DFT results

[r2SCAN+rVV10] tetragonal HgSnAs2 (I-42d, No. 122): interband ε2 (0.5 eV) = 5.7, interband ε2 (0.75 eV) = 6.1, interband ε2 (1 eV) = 7.7, interband ε2 (1.25 eV) = 14, interband ε2 (1.5 eV) = 19, interband ε2 (2 eV) = 12
[r2SCAN] HfZr3Mo4N4 (I4mm): lowest optical phonon at the zone centre (negative if imaginary) = 128.5 cm⁻¹
[r2SCAN shifted to the HSE06 gap + spin-orbit coupling] tetragonal Ba2Ca2Bi2Se (I4/mmm, No. 139): refractive index at long wavelengths = 3.28, electronic permittivity = 10.7, refractive index at 589 nm = 3.46, birefringence at long wavelengths = 0.296, birefringence at 589 nm = 0.577, onset of direct absorption at 1 per μm = 0.58 eV
[r2SCAN+rVV10 shifted to the HSE06 gap] Rb2Cu2ZrTe4 (C222): refractive index at 589 nm (along a) = 3.13, refractive index at 589 nm (along b) = 2.89, refractive index at 589 nm (along c) = 3.05